r2SCAN+U predicts that CsCoCrF6 (space group C2/m, No. 12) has a magnetic ordering (Curie) temperature of 5.9 K, a T_ord (mean field) of 19 K and a Curie-Weiss temperature θ_CW of -30 K.
PBEsol predicts that BaSr2Pb3S6 (space group C2/m, No. 12) has a static dielectric constant of 28.
r²SCAN predicts that Zr2FeCu (space group P4/mmm) has a lightness (L*) of 75, a colour parameter a* of -2, a CIE 1976 b* coordinate of 2 and a chroma C* of 3.
r2SCAN+rVV10 predicts that the (010) surface of TlIn2GaTe4 (space group I222, No. 23) has a surface ionization potential (IP) of 5.3 eV.
r²SCAN predicts that CuScGeSe3 (space group Cmcm, No. 63) has a density of 5.28 g/cm³.
r²SCAN gives Sc4Pt2Zn3 (space group P-3m1) a Sc 3d PDOS at E_F (states/eV/Sc atom) of 0.90, a Pt 5d PDOS at E_F (states/eV/Pt atom) of 0.13 and a Zn 3d PDOS at E_F (states/eV/Zn atom) of 0.015.
r2SCAN+rVV10 gives Cs2RbAg3Bi2 (space group R-3m, No. 166) a calculated bandgap energy of 1.4 eV.
r²SCAN predicts that recoil-free γ-ray resonance absorption by tin-119 in Ca2Ni3CuSn4 (space group P-4m2, No. 115) has a ⟨δ⟩ relative to CaSnO3 or SnO2 of 1.76 mm/s.
r2SCAN with HSE06 band edges predicts that a B monovacancy in Na2BeB2O5 (space group C2/c, No. 15) has a ZPL (e⁻ capture at q = 0) of 3.58 eV, a relaxation energy for electron capture in charge state 0 of 2.56 eV, a ⟨ħω⟩ (e⁻ capture, initial q = 0) of 68 meV and a classical ΔE_b for nonradiative electron capture at charge 0 of 0.10 eV.
r2SCAN+rVV10 and r2SCAN gives LiNO2·H2O (space group P21/c) a Froehlich coupling parameter of the electron polaron of 9.35, a Fröhlich electron-phonon coupling parameter for holes of 9.39 and an average energy of the polar longitudinal-optic modes of 71 meV.
r2SCAN+U predicts that Ba3CoRu2O9 (space group Cmcm, No. 63) (at 300 K) has a median phonon mean free path for heat conduction of 23 nm, a median v_g of heat-carrying phonons of 2.7 km/s and a median phonon lifetime (heat-carrying modes) of 8.7 ps.
r²SCAN gives Ba2MoO5 (space group Pna21, No. 33) (remark: signs depend on the cell's orientation) a frequency-doubling coefficient d33 of 1.59 pm/V, a frequency-doubling coefficient d31 of 1.46 pm/V and a frequency-doubling coefficient d32 of -0.73 pm/V.
r²SCAN gives CsNi3ScHf2Te6 (space group P31m) a net spin moment of 0.0 μB/atom.
r²SCAN predicts that cubic scandium oxide (space group Ia-3, No. 206) (at 600 K) has a phonon frequency below which 50% of the heat is carried of 82 cm⁻¹ and a phonon frequency below which 90% of the heat is carried of 222 cm⁻¹.
PET-MAD-S 1.6 (machine-learned potential) gives SnMg7S6Se2 (space group P3m1) a cell volume per atom of 25 A^3/atom.
Experiment gives Ca2Fe(PO4)2·2H2O (P-1) a density of 3.16 g/cm³ (messelite, measured specific gravity). r2SCAN+U gives Ca2Fe(PO4)2·2H2O (space group P-1) an energy above the convex hull of 0.0 meV/atom and a density of 3.17 g/cm³.
r2SCAN+rVV10 predicts that L12 CuAu3(100) on cubic LaZn(110) has an ideal work of separation (W_sep) of 2.93 J/m2, a minimum distance across the interface d_min of 2.45 Å and a ΔΦ (CuAu3 relative to LaZn) of 1.74 eV.
r²SCAN gives CuSeO4 (space group P21/m) a valence-band separation E_v1 − E_v2 within the VBM spin channel of 0.04 eV.
HSE06 predicts that a Si atom occupying a Hf site in amorphous O66.67Hf33.33 (mean over sites) (remark: this method missed its lab check; a learned potential made the glass; only 2 of 6 sites gave a value) has a vertical (Franck–Condon) -1 → 0 transition level above the VBM of 2.27 eV and an unrelaxed charge transition level, energy below E_CBM, -1 → 0 in the -1 geometry of 3.27 eV.
r²SCAN predicts that ZnHfF6 (space group Fm-3m) has a B/G of 2.69, a longitudinal wave velocity of 5.47 km/s, a speed of sound (transverse waves) of 2.73 km/s, a mean sound speed of 3.06 km/s, a Debye temperature θ_D of 361 K and a theoretical minimum κ_L of 0.95 W m⁻¹ K⁻¹.
r2SCAN+rVV10 and r2SCAN predicts that MgGa2Te4 (space group I-4, No. 82) has a Froehlich coupling parameter of the electron polaron of 0.460, a stabilisation energy of the electron polaron of 12 meV, an electron-polaron mass m_pol of 0.42 m0, a Fröhlich electron-phonon coupling parameter for holes of 0.693 and a stabilisation energy of the hole polaron of 18 meV.
r²SCAN predicts that SrZnGe (space group P-6m2, No. 187) has an imaginary part of the interband dielectric function at 3 eV of 8.8 and an imaginary part of the interband dielectric function at 5 eV of 5.9.
r²SCAN gives Sr3SeO6 (space group P21/c, No. 14) a K_0 of 119 GPa.
PBEsol gives 2H-ScCuO2 (space group P63/mmc, No. 194) (+1.12% shear strain between [0001] and [11-20]) a strain energy of 0.091 meV/atom and a shear stress of 0.205 GPa.